We ran MACE-MPA-0 (machine-learned potential) on LiAgTa2O6 (R3) and found that its unit-cell volume (hexagonal axes) is 357.4 Å³, its number of atoms in the cell is 30 and its volume per atom is 11.91 Å³.